r2SCAN+rVV10 with the gap of HSE06, with independent particles run on ZrSe3 (P21/m) finished: maximum principal long-wavelength index of refraction = 3.39, single-oscillator energy E_0 = 3.9 eV